| formula | symmetry | theory | bulk modulus [GPa] |
|---|---|---|---|
| CrCoAl2 | P4/mmm, tetragonal | DFT (r2SCAN) | 130 |
| Ca4GeSb | P4/mmm, tetragonal | DFT (r2SCAN) | 38 |
| LaNiRh | Imma, orthorhombic | DFT (r2SCAN) | 129 |
| ZrTi2O6 | P1, triclinic | r²SCAN+rVV10 | 150 |